## MgBeSe2 in I-42d, native Mg interstitial
HSE results
remark: further charges may be stable
E(+2/+1) - E_VBM: 2.98 eV
E_CBM - E(+2/+1): 0.67 eV

## Au4Cd10As in R-3m
r²SCAN results
enthalpy of formation: -0.18 eV atom⁻¹

## La2MoO6 in I41/acd, interstitial La
r2SCAN with HSE06 band edges results
E(+3/+2) - E_VBM: 2.53 eV
E_CBM - E(+3/+2): 1.48 eV
E(+2/+1) - E_VBM: 2.77 eV
E_CBM - E(+2/+1): 1.23 eV
E(+1/0) - E_VBM: 3.05 eV
E_CBM - E(+1/0): 0.95 eV

## Bi2Al4O9 in Pbam
r²SCAN results
orientation-averaged linear CTE (1000 K): 6.8 10⁻⁶/K
orientation-averaged linear CTE (1300 K): 6.9 10⁻⁶/K

## NiIr2Ga3 in P-3m1
r²SCAN results
nickel 3d density of states at the Fermi energy per eV per nickel atom: 0.39
iridium 5d density of states at the Fermi energy per eV per iridium atom: 0.26
gallium 4s density of states at the Fermi energy per eV per gallium atom: 0.053
gallium 4p density of states at the Fermi energy per eV per gallium atom: 0.11

## La3ScO6 in R-3, CB electrons
r2SCAN with spin–orbit coupling results
S at carrier concentration 1e+18 cm⁻³ and T = 900 K: -764 μV/K
S at carrier concentration 1e+19 cm⁻³ and T = 900 K: -566 μV/K
S at carrier concentration 1e+20 cm⁻³ and T = 900 K: -371 μV/K
S at carrier concentration 1e+21 cm⁻³ and T = 900 K: -195 μV/K

## CaRh2Sn in Fm-3m
r²SCAN results
distance between the nearest calcium and rhodium atoms: 2.83 Å
distance between the nearest rhodium and tin atoms: 2.83 Å

## Ba2CuMo2F14 in C2/c
r2SCAN+U results
density of states effective mass for electrons: 11 m_0
effective density of states in the conduction band at 300 K: 9.1e+20 per cm³
separation between the lowest conduction band and the next one of the same spin: 0.00 eV
energy of the opposite-spin conduction band minimum above the CBM: 1.32 eV
effective hole mass for density of states calculations: 17 m_0
effective density of states at the valence band edge at 300 K: 1.8e+21 per cm³

## LaCuOTe(102) surface in P4/nmm, top layer CuO, then Te, from the bulk band edges
r²SCAN results
CBM depth below vacuum: 2.41 eV

## Ni(BF4)F in C2/c
r2SCAN+U results
elastic tensor component C11: 117 GPa
elastic tensor component C12: 10.5 GPa
elastic tensor component C13: 48.8 GPa
elastic tensor component C22: 38.3 GPa
elastic tensor component C23: 15.4 GPa
elastic tensor component C33: 103 GPa

## Pd7Au3Zn2 in Fmmm, Hg on the Zn site, 1 out of 6
vdW-DF3-opt1 results
electronic DOS in a window of about ±0.4 eV centered on the Fermi energy: 0.768 states/eV per atom

## ScTiAu2 in Pmm2, (1,1) superlattice
AM05 results
electronic DOS in a window of about ±0.4 eV centered on the Fermi energy: 1.113 states/eV per atom
spin polarization near the Fermi level: 4.41 %
maximum site-projected spin moment: 0.160 Bohr magnetons